formula & symmetry & case & functional & remark & result \\
\hline
HfNbMoZn & P4mm & - & DFT (r2SCAN) & - & elastic stiffness constant C$_{11}$ 248 GPa; elastic stiffness constant C$_{12}$ 133 GPa; elastic stiffness constant C$_{13}$ 108 GPa; elastic stiffness constant C$_{33}$ 210 GPa; elastic stiffness constant C$_{44}$ 40.4 GPa; elastic stiffness constant C$_{66}$ 47.3 GPa \\
AgCuZnSnTe4 & I-4 & Sr on Ag's site, in the growth that favours it most & r²SCAN+rVV10 with HSE06 band edges & - & formation energy with the Fermi level at midgap 1.91 eV \\
Fe2NiPd & I4/mmm & - & DFT (r2SCAN) & - & iron 3d occupation number per atom 6.6; barycentre of the filled part of the Fe 3d band referenced to the Fermi energy -3.04 eV; nickel 3d occupation number per atom 8.8; barycentre of the filled part of the Ni 3d band referenced to the Fermi energy -2.16 eV; palladium 4d occupation number per atom 9.3; barycentre of the filled part of the Pd 4d band referenced to the Fermi energy -3.83 eV \\
FeGa$_2$Te$_5$ (iron gallium telluride) & P2$_1$/c, no. 14 & - & r²SCAN+rVV10 & - & largest local moment 2.74 μ_B; magnetisation μ$_{0M}$ 0.00 T; absolute spin polarisation at the Fermi level 0.00 %; energy gain of the FM state over the most stable alternative spin configuration -88 meV per magnetic atom \\
FeOBr & P3m1, no. 156 & - & r²SCAN+U+rVV10 & - & cell volume per atom 16.7 Å^3/atom \\
Cu3Ga3SiSe8 & P-4 & Sm on Cu's site, site 1a at 0 0 0, in the growth that favours it most & r²SCAN with HSE06 band edges & further charges may be stable & formation energy with the Fermi level at midgap 2.85 eV \\
YCuS$_2$ (yttrium copper sulfide) & Pnma, no. 62 & - & DFT (r2SCAN) & - & Bader volume averaged over Y sites 14.4 Å^3; Bader volume averaged over Cu sites 13.4 Å^3; Bader volume averaged over S sites 27.5 Å^3 \\
RuCo$_4$NiGa$_2$ intermetallic & R-3m, no. 166 & - & DFT (r2SCAN) & - & cell volume per atom 11.8 Å^3/atom \\
Cs$_2$KCoCl$_6$ (cesium potassium cobalt chloride) & Immm, no. 71 & - & r²SCAN+U+rVV10 shifted to the HSE06 gap & - & n (E ∥ a, λ = 589 nm) 1.95; n$_b$(589 nm) 1.89; n (E ∥ c, λ = 589 nm) 1.90 \\
K$_2$U$_2$O$_7$ (potassium uranium oxide) & P2$_1$/c, no. 14 & - & DFT (r2SCAN) & - & bulk modulus K 65 GPa \\
HfZrBi$_4$ intermetallic & P2/m, no. 10 & - & r²SCAN+rVV10 & - & electric field gradient (EFG) V$_{zz}$ at hafnium nuclei 5.76 ×10²¹ V/m²; η of the EFG at Hf 0.03; magnitude of e²qQ/h at the Hf site 469 MHz; Hf NQR frequency ν$_{NQR}$ (highest line) 101 MHz; electric field gradient (EFG) V$_{zz}$ at zirconium nuclei 1.98 ×10²¹ V/m²; η of the EFG at Zr 0.01 \\
AlGaNAs & Pmm2, no. 25 & Pmm2 order with 22% unlike pairs & PET-OMAD-S (machine-learned potential) & - & E$_{form}$ -0.39 eV atom⁻¹ \\
Y$_2$GeO$_5$ & Pnma, no. 62 & at 600 K & DFT (r2SCAN) & - & third-order anharmonic force in classically sampled thermal configurations as a percent of the harmonic force 20; percentage share of four-phonon interactions in the scattering of heat-conducting phonons 6; percentage contribution of tunneling to thermal conductivity 17 \\
Zr$_4$Co$_7$Ga$_6$ intermetallic & Im-3m, no. 229 & - & DFT (r2SCAN) & - & calculated band gap 0.00 eV \\
CsTmZnSe$_3$ (cesium thulium zinc selenide) & Cmcm, no. 63 & at 600 K & r²SCAN+rVV10 & - & median mean free path of heat carriers 7.1 nm; median group velocity of heat-carrying phonons 1.5 km/s; median lifetime of the phonons responsible for heat conduction 4.8 ps \\
BiInWO$_6$ (bismuth indium tungsten oxide) & P-31c, no. 163 & - & r²SCAN with spin–orbit coupling & - & undoped Seebeck coefficient at 900 K in the density-of-states scattering model 627 uV/K \\
SrThP2S8 & P42/mbc & - & r²SCAN+rVV10 & - & per-axis rms displacement of Sr atoms from equilibrium at 0 K 0.048 Å; per-axis rms displacement of Th atoms from equilibrium at 0 K 0.033 Å; per-axis rms displacement of P atoms from equilibrium at 0 K 0.048 Å; per-axis rms displacement of S atoms from equilibrium at 0 K 0.057 Å \\
CuHg$_2$BS$_4$ & I-4, no. 82 & (1 0 0) surface, top layer S, then S, from the bulk band edges & hybrid DFT (HSE06) & - & E$_{vac}$ − E$_{CBM}$ 4.16 eV \\
half-Heusler LiAlSi & - & conduction electrons & r²SCAN with spin–orbit coupling & The undoped crystal's own electrons and holes change the coefficient by 10 μV/K or more up to 10¹⁹ per cm³ at 600 K and up to 10²⁰ at 900 K, and the second set's often at heavier doping and lower temperature too. Those values, of which some even have their sign reversed, hang on the gap, and on giving electrons and holes the same relaxation time. r2SCAN usually makes a gap too narrow. HSE06 gives these bands a gap of 0.47 eV & absolute Seebeck coefficient S(T = 900 K) at doping level N = 1e+18 cm⁻³ 29 uV/K; absolute Seebeck coefficient S(T = 900 K) at doping level N = 1e+19 cm⁻³ -64 uV/K; absolute Seebeck coefficient S(T = 900 K) at doping level N = 1e+20 cm⁻³ -189 uV/K; absolute Seebeck coefficient S(T = 900 K) at doping level N = 1e+21 cm⁻³ -82 uV/K \\
Sr$_5$Al$_9$ intermetallic & R-3m, no. 166 & - & DFT (r2SCAN) & - & R at λ = 450 nm 58 %; R at λ = 550 nm 56 %; R at λ = 633 nm 53 %; R at λ = 650 nm 53 % \\
BaPt$_3$ intermetallic & R-3m, no. 166 & -4.5% uniaxial strain along [11-20] & DFT (r2SCAN) & - & lowest zone-centre optic mode frequency (negative when imaginary) 34.45 cm⁻¹ \\
Y$_2$IrAs (yttrium iridium arsenide) & Amm2, no. 38 & - & DFT (r2SCAN) & - & R at λ = 450 nm 49 %; R at λ = 550 nm 50 %; R at λ = 633 nm 42 %; R at λ = 650 nm 40 % \\
AuGa$_2$/CdS (0001) interface & - & - & r²SCAN with HSE06 band edges & this method failed a lab check: a barrier's change between two contacts on one III–V crystal; this method failed a lab check: a barrier's change between two nitrides or other such compounds on Si or Ge & electron barrier height 0.0291 eV; hole barrier height 2.13 eV \\
HfS$_2$/PbFI bilayer & - & - & HSE06 with r²SCAN's spin-orbit shift & - & calculated band gap of PbFI 2.774 eV; calculated band gap of HfS$_2$ 2.007 eV \\
Ag2ZrCl6 & R-3 & (11-20) surface, 9.9 Å film & hybrid DFT (HSE06) & - & surface ionisation energy 7.88 eV \\
C-type Ho$_2$O$_3$ & - & - & DFT (r2SCAN) & - & holmium 5d occupation number per atom 1.2; occupied Ho 5d band center relative to the valence band maximum -2.00 eV; oxygen 2p occupation number per atom 4.9; occupied O 2p band center relative to the valence band maximum -1.41 eV \\
HfFeIn$_5$ intermetallic & P4/mmm, no. 123 & - & r²SCAN with spin–orbit coupling & - & magnetic anisotropy constant K -1.44 MJ/m³ \\
LiCo5Al6 & Cmmm & - & DFT (r2SCAN) & - & cell volume per atom 11.7 Å^3/atom \\
wurtzite GaN & P63mc & - & DFT (r2SCAN) & - & hole Fröhlich polaron binding energy 103 meV; electron Fröhlich polaron binding energy 40 meV \\
K$_3$TlMn$_2$Cl$_9$ (potassium thallium manganese chloride) & P-3m1, no. 164 & - & r²SCAN+U+rVV10 & - & Bader volume averaged over K sites 24.1 Å^3; Bader volume averaged over Tl sites 22.6 Å^3; Bader volume averaged over Mn sites 10.6 Å^3; Bader volume averaged over Cl sites 32.3 Å^3 \\
Mg6AuZn5 & P2/m & - & DFT (r2SCAN) & - & plasma energy 7.53 eV; RMS Fermi velocity 11.4 ×10⁵ m/s; ρ$_{0λ}$ product 10.4 ×10⁻¹⁶ Ω m²; smallest intraband plasma frequency 7.23 eV; Drude plasma energy (maximum over directions) 7.81 eV; ρ$_{0λ}$ along the best axis 9.75 ×10⁻¹⁶ Ω m² \\
Ag$_6$Te$_2$Se$_6$BrCl & R3m, no. 160 & - & hybrid DFT (HSE06) & - & E$_{form}$ -0.25 eV atom⁻¹ \\